Computed values

Q: What does DFT (r2SCAN) give for orthorhombic intermetallic Ca$_2$Ir$_3$Al$_9$ (space group Cmcm, No. 63)?
A: The density of states at the Fermi level with spin-orbit coupling is 0.34 per eV per atom and the cohesive energy including spin-orbit coupling is 4.77 eV/atom.

Task: estimate the DFT (r2SCAN) result for Co2AuTe4 (space group Fd-3m).
Answer: density of states at the Fermi level with spin-orbit coupling 0.30 per eV per atom

Task: estimate the DFT (r2SCAN) result for orthorhombic intermetallic ScZrIr$_2$Ga$_4$ (space group Amm2, No. 38).
Answer: density of states at the Fermi level with spin-orbit coupling 0.54 per eV per atom

Q: What does r2SCAN+rVV10 give for Na2PuZrTe4 (space group P2/m)?
A: The density of states at the Fermi level with spin-orbit coupling is 0.50 per eV per atom.

Q: What does r2SCAN+rVV10 give for rhombohedral RbAmSe$_2$ (rubidium americium selenide) (space group R$\bar{3}$m, No. 166)?
A: The density of states at the Fermi level with spin-orbit coupling is 0.67 per eV per atom.

Task: estimate the DFT (r2SCAN) result for cubic intermetallic TaNbWRu (space group F$\bar{4}$3m, No. 216).
Answer: density of states at the Fermi level with spin-orbit coupling 0.30 per eV per atom and cohesive energy including spin-orbit coupling 7.14 eV/atom

Task: estimate the r2SCAN+rVV10 result for rhombohedral intermetallic HgSnBi$_2$ (space group R$\bar{3}$m, No. 166).
Answer: density of states at the Fermi level with spin-orbit coupling 0.49 per eV per atom

Q: What does DFT (r2SCAN) give for orthorhombic intermetallic Ta$_2$Rh$_3$ (space group Fdd2, No. 43)?
A: The density of states at the Fermi level with spin-orbit coupling is 0.67 per eV per atom and the cohesive energy including spin-orbit coupling is 6.68 eV/atom.

Task: estimate the DFT (r2SCAN) result for trigonal Zr$_{10}$GaSb$_6$ (zirconium gallium antimonide) (space group P$\bar{3}$1m, No. 162).
Answer: density of states at the Fermi level with spin-orbit coupling 0.50 per eV per atom

Q: What does DFT (r2SCAN) give for monoclinic intermetallic MnCu$_2$Au$_2$ (space group C2/m, No. 12)?
A: The density of states at the Fermi level with spin-orbit coupling is 0.30 per eV per atom.

Task: estimate the DFT (r2SCAN) result for W5MoAl2 (space group P-4m2).
Answer: density of states at the Fermi level with spin-orbit coupling 0.41 per eV per atom

Task: estimate the DFT (r2SCAN) result for tetragonal ScRuSb$_2$ (scandium ruthenium antimonide) (space group P4/nmm, No. 129).
Answer: density of states at the Fermi level with spin-orbit coupling 0.37 per eV per atom

Task: estimate the DFT (r2SCAN) result for tetragonal intermetallic ScMgPt$_4$Ga$_2$ (space group P4/mmm, No. 123).
Answer: density of states at the Fermi level with spin-orbit coupling 0.27 per eV per atom

Task: estimate the DFT (r2SCAN) result for trigonal Bi$_6$GeTi$_{10}$ (space group P$\bar{3}$1m, No. 162).
Answer: density of states at the Fermi level with spin-orbit coupling 0.62 per eV per atom

Task: estimate the DFT (r2SCAN) result for orthorhombic intermetallic NbSn$_2$ (space group Fddd, No. 70).
Answer: density of states at the Fermi level with spin-orbit coupling 0.53 per eV per atom

Task: estimate the DFT (r2SCAN) result for VFe2Pt3 (space group P4/mmm).
Answer: density of states at the Fermi level with spin-orbit coupling 0.50 per eV per atom and cohesive energy including spin-orbit coupling 5.31 eV/atom

Task: estimate the r2SCAN+U+rVV10 result for monoclinic PbMnO$_3$ (lead manganese oxide) (space group P2/c, No. 13).
Answer: density of states at the Fermi level with spin-orbit coupling 0.34 per eV per atom

Q: What does DFT (r2SCAN) give for tetragonal intermetallic Cr$_2$RuIr$_9$ (space group P4/mmm, No. 123)?
A: The density of states at the Fermi level with spin-orbit coupling is 0.76 per eV per atom and the cohesive energy including spin-orbit coupling is 6.06 eV/atom.

Q: What does r2SCAN+rVV10 give for monoclinic La$_4$PtSSe$_2$ (space group P2/m, No. 10)?
A: The density of states at the Fermi level with spin-orbit coupling is 0.60 per eV per atom.

Task: estimate the DFT (r2SCAN) result for Ag3AuZn6 (space group P21/m).
Answer: density of states at the Fermi level with spin-orbit coupling 0.24 per eV per atom

Task: estimate the DFT (r2SCAN) result for triclinic Nb$_2$Ni$_5$Te$_6$ (niobium nickel telluride) (space group P$\bar{1}$, No. 2).
Answer: density of states at the Fermi level with spin-orbit coupling 0.46 per eV per atom

Q: What does DFT (r2SCAN) give for hexagonal AsAuC$_2$Nb$_4$ (space group P$\bar{6}$m2, No. 187)?
A: The density of states at the Fermi level with spin-orbit coupling is 0.35 per eV per atom.

Q: What does DFT (r2SCAN) give for tetragonal intermetallic Mg$_5$Pt$_4$In (space group P4/mmm, No. 123)?
A: The density of states at the Fermi level with spin-orbit coupling is 0.22 per eV per atom.

Q: What does DFT (r2SCAN) give for tetragonal intermetallic Zr$_3$Ru$_2$Au (space group P4/mmm, No. 123)?
A: The density of states at the Fermi level with spin-orbit coupling is 0.57 per eV per atom.

Q: What does DFT (r2SCAN) give for orthorhombic intermetallic Hf$_{11}$Ni$_4$Zn$_9$ (space group Cmmm, No. 65)?
A: The density of states at the Fermi level with spin-orbit coupling is 0.49 per eV per atom and the cohesive energy including spin-orbit coupling is 4.41 eV/atom.

Task: estimate the DFT (r2SCAN) result for monoclinic Zn$_2$Sb (zinc antimonide) (space group C2/m, No. 12).
Answer: density of states at the Fermi level with spin-orbit coupling 0.32 per eV per atom

Q: What does DFT (r2SCAN) give for MnAu7In2Sb2 (space group I4/mmm)?
A: The density of states at the Fermi level with spin-orbit coupling is 0.41 per eV per atom.

Task: estimate the DFT (r2SCAN) result for tetragonal intermetallic FeAu$_3$ (space group P4/mmm, No. 123).
Answer: density of states at the Fermi level with spin-orbit coupling 0.48 per eV per atom

Task: estimate the DFT (r2SCAN) result for Mo2IrB2 (space group Immm).
Answer: density of states at the Fermi level with spin-orbit coupling 0.45 per eV per atom

Q: What does DFT (r2SCAN) give for Zr10Sn3Bi3 (space group P-62m)?
A: The density of states at the Fermi level with spin-orbit coupling is 0.61 per eV per atom.

Task: estimate the DFT (r2SCAN) result for tetragonal intermetallic Rh$_4$Ga$_3$Sn (space group I4/mmm, No. 139).
Answer: density of states at the Fermi level with spin-orbit coupling 0.32 per eV per atom

Task: estimate the DFT (r2SCAN) result for cubic intermetallic NaEuTl$_2$ (space group Fm$\bar{3}$m, No. 225).
Answer: density of states at the Fermi level with spin-orbit coupling 0.66 per eV per atom